When C3H3BrN2O3 (P2_1/m, no. 11) (biaxial ε_∥ = -1%, (001) plane) is calculated with rVV10, the m_e* is 3.81 m0. When AgAl2AsSe2 (I-4m2) is calculated with HSE06 hybrid DFT, the m_e* is 0.19 m0. We ran r2SCAN meta-GGA on In2O3 (Cmcm) and found that its m_e* is 0.15 m0. When In2O3 (cubic, Ia-3) is measured, the electron mass is 0.3 m_e. When Cd2Mg3S3Se2 (R3m, no. 160) is calculated with MS0, the m_e* is 0.20 m0. When Ga2In4P3Sb3 (Pmm2, no. 25) is calculated with HSE06 hybrid DFT, the m_e* is 0.04 m0. We ran r2SCAN meta-GGA on AgMoO6Sb (P-31c, no. 163) and found that its m_e* is 0.78 m0. When elpasolite cesium sodium scandium chloride (biaxial ε_∥ = -1%, (001) plane) is calculated with r2SCAN meta-GGA (remark: doubtful: the result may have an error that comes from the set-up or the analysis), the m_e* is 2.88 m0. When CeIN (P4/nmm, no. 129) is calculated with HSE06+D3(BJ), the m_e* is 2.42 m0. We ran r2SCAN meta-GGA on MgPb3S4 (R-3m, no. 166) and found that its m_e* is 0.29 m0. We ran DFT-LDA on AlGa2NP2 (Imm2, no. 44) and found that its m_e* is 0.12 m0. When Ca2GeSiN4 (I-4) is calculated with optPBE-vdW, the m_e* is 0.36 m0. We ran r²SCAN+U+rVV10 on Cl2CsIMn (R-3m, no. 166) and found that its m_e* is 3.20 m0. We ran r2SCAN meta-GGA on Al3Ca2H3O8 (Cmce, no. 64) and found that its m_e* is 0.45 m0. When Be2Mg2SeTe3 (R3m, no. 160) is calculated with DFT (PBEsol), the m_e* is 0.37 m0. When K6BaI8 (Fm-3m) is calculated with r²SCAN+rVV10, the m_e* is 0.36 m0. We ran r²SCAN+U+rVV10 on Br8CsKTi2 (P-1, no. 2) and found that its m_e* is 28.00 m0. When Zr4Se3S5 (Cm) is calculated with r²SCAN+D3(BJ), the m_e* is 0.61 m0. We ran r2SCAN meta-GGA on O8SiZr3 (I-42m, no. 121) and found that its m_e* is 2.00 m0. We ran r2SCAN meta-GGA on BaF5Y (P2_1/m, no. 11) and found that its m_e* is 0.69 m0. We ran r2SCAN meta-GGA on Ca4MgSTe4 (Immm, no. 71) (remark: doubtful) and found that its m_e* is 0.41 m0. We ran r2SCAN meta-GGA on SBN50 (BaSrNb4O12) (P4/mmm, no. 123) and found that its m_e* is 0.45 m0. When BrI2 (C2, no. 5) is calculated with r²SCAN+D3(BJ), the m_e* is 0.79 m0. When B2BiLiO5 (C2/c, no. 15) is calculated with r2SCAN meta-GGA, the m_e* is 0.88 m0. When RaSi6ON8 (Imm2) is calculated with r2SCAN meta-GGA, the m_e* is 0.96 m0. We ran DFT (PBEsol) on Ag2SiS3 (P21/c) (+3% biaxial strain in the (001) plane) and found that its m_e* is 0.22 m0. We ran r2SCAN meta-GGA on CsF6In2K (R3, no. 146) (biaxial ε_∥ = +0.8%, (10-10) plane) (remark: doubtful) and found that its m_e* is 0.91 m0. When IrPTi (F-43m, no. 216) is calculated with MGGAC, the m_e* is 0.59 m0. We ran HSE06 hybrid DFT on GaLiSTe (I2_12_12_1, no. 24) and found that its m_e* is 0.32 m0. We ran r2SCAN meta-GGA on O14S2Sm2Te2Zn (P-1, no. 2) and found that its m_e* is 2.80 m0. When MoO6PTl (Fddd, no. 70) is calculated with r2SCAN meta-GGA, the m_e* is 4.00 m0. We ran r2SCAN meta-GGA on PbSrPBr (R3m) (+0.5% uniaxial strain along [1-100]) and found that its m_e* is 0.27 m0. We ran DFT (PBEsol) on Ag2CuPS4 (Aem2, no. 39) and found that its m_e* is 0.19 m0.